Computed values

We ran r²SCAN+rVV10 on a sulvanite-type Cu₃TaTe₄ (100)/cubic ZnSe (110) junction and found that its work of interfacial separation is 0.42 J m-2, its shortest distance across the interface is 2.34 angstrom and its interface dipole Δ is 0.36 eV.